r2SCAN-L gives Sr2Ga3Al in P-6m2 an E$_{form}$ of -0.52 eV/atom.
r2SCAN+rVV10 with HSE06 band edges predicts that the La$_\text{Ba}$ defect in Ba$_2$MgBi$_2$ in Cmc2$_1$, No. 36 (4a site, fractional coordinates 0, 0.03, 0, growth limit where the defect forms most readily) (remark: further charges may be stable) has an E$_f$(q = +1, E$_F$ = E$_{VBM}$) of -0.53 eV and an E$_f$(q = 0, E$_F$ = E$_{VBM}$) of 0.41 eV.
r²SCAN predicts that Ca6In2ON in Fm-3m has an electric field gradient V$_{zz}$ at N of 0.00 ×10²¹ V/m².
r²SCAN predicts that BaNb2O6 in Pbam (at 300 K) has a lattice thermal conductivity along the a axis of 2.3 W m⁻¹ K⁻¹, a κ$_{lat}$ (b axis) of 1.8 W m⁻¹ K⁻¹ and a lattice thermal conductivity along the c axis of 6.8 W m⁻¹ K⁻¹.
r2SCAN+rVV10 predicts that In2Se3 in I41md has a root mean square atomic displacement (In, ∥ c, 298 K) of 0.156 angstrom, an rms displacement of In perpendicular to c at 298 K of 0.157 angstrom, a root mean square atomic displacement (Se, ∥ c, 298 K) of 0.155 angstrom and an rms displacement of Se perpendicular to c at 298 K of 0.190 angstrom.
r²SCAN predicts that Sc2Ni3Ru in P63/mmc has a μ_Ni of 0.16 μB and a μ_Ru of 0.11 μB.
Boltzmann equation in PET-MAD, on a structure that the potential relaxed and DFT didn't gives Cu$_2$MoO$_4$ in Pbcn, No. 60 (temperature: 300) an isotropic average of the lattice thermal conductivity κ$_l$ at 300 K from MLP-based BTE calculations of 2.75 W m⁻¹ K⁻¹, a phonon thermal conductivity in the direction of highest conductivity at 300 K from Boltzmann transport calculations with an ML potential of 4.11 W m⁻¹ K⁻¹, a lattice thermal conductivity along the least conductive direction at 300 K (BTE, machine-learned potential) of 1.41 W m⁻¹ K⁻¹, a ratio of κ$_L$ along the most conductive direction to that along the least conductive at 300 K (Boltzmann transport, ML interatomic potential) of 2.91, a MLIP-BTE average κ$_{lat}$ at 300 K with no isotope scattering of 2.78 W m⁻¹ K⁻¹ and an average phonon broadening relative to mode frequency at 300 K from the BTE with a machine-learning force field of 3.05 %.
r²SCAN predicts that Zn$_3$SeS$_2$ in Cc, No. 9 has a theoretical band-gap energy of 2.37 eV.
Boltzmann equation in PET-MAD, on a structure that the potential relaxed and DFT didn't predicts that KNaLiP$_9$ in P1, No. 1 (temperature: 300) has an isotropic average of the lattice thermal conductivity κ$_l$ at 300 K from MLP-based BTE calculations of 0.30 W m⁻¹ K⁻¹, a phonon thermal conductivity in the direction of highest conductivity at 300 K from Boltzmann transport calculations with an ML potential of 0.34 W m⁻¹ K⁻¹, a lattice thermal conductivity along the least conductive direction at 300 K (BTE, machine-learned potential) of 0.25 W m⁻¹ K⁻¹, a ratio of κ$_L$ along the most conductive direction to that along the least conductive at 300 K (Boltzmann transport, ML interatomic potential) of 1.38, a MLIP-BTE average κ$_{lat}$ at 300 K with no isotope scattering of 0.30 W m⁻¹ K⁻¹ and an average phonon broadening relative to mode frequency at 300 K from the BTE with a machine-learning force field of 7.79 %.
r2SCAN+rVV10 gives Mg$_2$GeS$_4$ in Imma, No. 74 a V/N of 20.0 A^3/atom.
r2SCAN+rVV10 gives C16H13F6N5O in P1 a theoretical band-gap energy of 3.93 eV.
r²SCAN predicts that Ba$_3$Sc$_2$NpO$_9$ in P$\bar{3}$m1, No. 164 has an unsigned on-site spin magnetic moment (Np, w/ SOC) of 0.94 μB and a total spin magnetization with SOC of 0.95 μB per formula unit.
r²SCAN gives Ba$_2$Pd$_2$Au in Immm, No. 71 a ρλ product along the least favorable axis of 47.1 ×10⁻¹⁶ Ω m².
r²SCAN gives Ca$_2$Ni$_3$AlSi$_4$ in P$\bar{4}$m2, No. 115 an electric field gradient V$_{zz}$ at Ca of 1.59 ×10²¹ V/m², a quadrupole asymmetry parameter for calcium of 0.24, a Ca quadrupolar coupling magnitude of 1.57 MHz, a frequency of the uppermost Ca NQR line of 0.334 MHz, an electric field gradient V$_{zz}$ at Al of -0.91 ×10²¹ V/m² and a quadrupole asymmetry parameter for aluminum of 0.00.
r2SCAN+rVV10 with HSE06 band edges predicts that P-62m TaN(11-20) on P63/mmc BaAgSb(11-20) (remark: this method failed a lab check: a barrier's change between two metals on one substrate) has a barrier height Φ$_{Bn}$ of 0.519 eV.
r²SCAN predicts that Mg$_2$InSbSe$_2$ in Imm2, No. 44 has a D$_{calc}$ of 4.14 g cm⁻³, an energy above the lowest-energy combination of other phases of 139 meV per atom and an atomization energy per atom of 3.16 eV/atom.
r²SCAN predicts that NaPt$_2$Ga$_2$ in P4/mbm, No. 127 has a volume-normalised absorption cross-section of a small spherical particle in water over 400–700 nm of 20 μm²/μm³ and a volume-normalised absorption cross-section of a small spherical particle in water over 700–1350 nm of 8.1 μm²/μm³.
PBEsol+DMFT predicts that RuOCl$_2$ in Immm, No. 71 (under 6 GPa pressure) has a largest screened d-shell local moment in the paramagnetic phase of 0.089 μB, a largest equal-time local magnetic moment of any d shell of 1.506 μB and a quasiparticle mass renormalisation of 1.175.
PET-MAD-S 1.6 (machine-learned potential) predicts that stannite copper zinc germanium sulfide ([001]–[100] shear strain: +3%) has an E$_{strained}$ − E$_{unstrained}$ of 2.141 meV per atom and a tangential stress of 1.317 GPa.
HSE predicts that Si$_\text{Hf}$–Ti$_\text{Hf}$ in ferroelectric orthorhombic HfO$_2$ (remark: another spin is within 0.1 eV) has a total spin moment for q = -2 of 0 μB and a total spin moment for q = -3 of 1 μB.
r²SCAN predicts that Ti$_3$IrPtIn$_3$ in P$\bar{6}$, No. 174 has an electric field gradient V$_{zz}$ at Ti of 5.19 ×10²¹ V/m², a quadrupole asymmetry parameter for titanium of 0.07, a Ti quadrupolar coupling magnitude of 31.0 MHz, a frequency of the uppermost Ti NQR line of 6.64 MHz, an electric field gradient V$_{zz}$ at In of -8.55 ×10²¹ V/m² and a quadrupole asymmetry parameter for indium of 0.06.
r2SCAN with HSE06 band edges gives Si on As's site in LaAsO4 in I41/a a number of unpaired electrons (q = +2) of 1, a number of unpaired electrons (q = +1) of 0.00, a number of unpaired electrons (q = 0) of 1 and a number of unpaired electrons (q = -1) of 0.00.
r2SCAN+rVV10 gives Tl$_2$AuSnI$_6$ in R3, No. 146 a density of states at the Fermi level with spin-orbit coupling of 0.14 per eV per atom.
HSE predicts that YAgTe2 in C2/m has a theoretical minimum direct energy gap of 1.64 eV and a theoretical energy gap including spin-orbit interaction of 1.23 eV.